Calculated properties

formula & symmetry & theory & result \\
\hline
monoclinic NaHSeO$_4$ & P2$_1$/c & r2SCAN meta-GGA & 1s-projected electron count per H site in the occupied bands 0.3; H 1s-band center vs. VBM (occupied states) -6.62 eV; 4p-projected electron count per Se site in the occupied bands 1.5; Se 4p-band center vs. VBM (occupied states) -5.01 eV; 2p-projected electron count per O site in the occupied bands 4.9; O 2p-band center vs. VBM (occupied states) -2.01 eV \\
trigonal TlAgBiBr$_6$ & P$\bar{3}$1c & r2SCAN+rVV10 & 6s-projected electron count per Tl site in the occupied bands 1.7; occupied Tl 6s band centre relative to E$_F$ -4.34 eV; 6p-projected electron count per Tl site in the occupied bands 1.1; 4d-projected electron count per Ag site in the occupied bands 9.8; occupied Ag 4d band centre relative to E$_F$ -2.81 eV; 6s-projected electron count per Bi site in the occupied bands 2.0 \\